cubic La4Pt6O19(1 1 0) (I23) / r2SCAN / γ_surf: 1.50 J m⁻²
tetragonal Hf2NiPdGe2(1 0 1) (P-4m2), no spin / r2SCAN / γ_surf: 2.00 J m⁻²